According to r2SCAN meta-GGA, CuPS3 (P42/mnm) (+3.6% strain applied along the [001] axis) has a mean ε_trans of -1.883 %.

According to r2SCAN meta-GGA, CsCuC2 (P42/mmc) (+0.75% uniaxial strain along [110]) has a mean ε_trans of -0.368 %.